Calculations on 1:2 ordered perovskite Ba3MgTa2O9 with r2SCANh yield a cell volume of 204.5 Å³, a number of atoms in the cell of 15 and a volume per atom of 13.63 Å³.